Computed values

At the BEEF-vdW level, LuAuSn [F4̄3m] shows a cell volume V of 302.2 Å³ and a number of atoms in the cell of 12.